Calculated properties

Q: What does HSE06 hybrid DFT give for Sr₂Y₂CuAgSe₆ (No. 38)?
A: The cell volume is 604.4 Å³ and the number of atoms in the cell is 24.

Q: What does r2SCAN+rVV10 give for Cu2CdSiTe2Se2 (Fmm2)?
A: The volume of the unit cell (Z = 4) is 792.0 Å³.

Task: estimate the r2SCAN meta-GGA result for LaRuIn₅ (No. 123).
Answer: cell volume (Z = 1) 169.9 Å³

Q: What does r2SCAN meta-GGA give for Ti3NbSi2 (Cmme)?
A: The unit-cell volume (Z = 4) is 375.4 Å³.